First-principles data

At the r2SCAN meta-GGA level, Hf4Al3 in P6/mmm, no. 191 shows a unit cell volume (7 atoms) of 133.4 Å³ and a volume per atom of 19.06 Å³.
According to PET-MAD-S 1.6 (machine-learned potential), indium nitride (InN) in P-6m2, no. 187 has a unit cell volume of 26.16 Å³, a number of formula units Z of 1 and a volume per atom of 13.08 Å³.
According to r2SCAN meta-GGA, SrCaNbZrO6 in F-43m, no. 216 has a unit cell volume of 541.2 Å³ and a number of atoms in the cell of 40.
At the DFT (PBE) level, CsTaN2 in Pnma, no. 62 shows a unit cell volume of 350.4 Å³ and a number of atoms in the cell of 16.
At the r2SCAN meta-GGA level, TmMg7 in Cmcm, no. 63 shows a unit cell volume of 752.3 Å³, a number of formula units Z of 4 and a volume per atom of 23.51 Å³.
At the r²SCAN+U level, Rb4Co2F11 in I4mm, no. 107 shows a unit cell volume of 592.6 Å³, a number of formula units Z of 2 and a volume per atom of 17.43 Å³.
According to r²SCANh, CuAu-I-type platinum manganese has a unit cell volume of 29.74 Å³ and a number of formula units Z of 1.
According to r2SCAN meta-GGA, Sc4Ru3Ag in P4/mmm, no. 123 has a unit cell volume (Z = 1) of 136.0 Å³ and a volume per atom of 17.00 Å³.
According to EAM (force field), W4Ag in I4/m, no. 87 has a unit cell volume of 165.2 Å³ and a number of atoms in the cell of 10.
At the DFT (PBE) level, NaBi2 in Fd-3m, no. 227 shows a unit cell volume (24 atoms) of 838.9 Å³.
At the MACE-MPA-0 (machine-learned potential) level, KRb3Pd2H4 in Amm2, no. 38 shows a unit cell volume of 467.4 Å³, a number of atoms in the cell of 20 and a volume per atom of 23.37 Å³.
At the r2SCAN meta-GGA level, Ba3Pb2Bi2O12 in P4/mmm shows a unit cell volume of 306.5 Å³ and a number of formula units Z of 1.